r2SCAN gives rhombohedral BiIrS2 (R-3m, No. 166) a reflectance (450 nm) of 40 %, a reflectance (550 nm) of 42 %, a reflectance (633 nm) of 40 % and a reflectance (650 nm) of 41 %.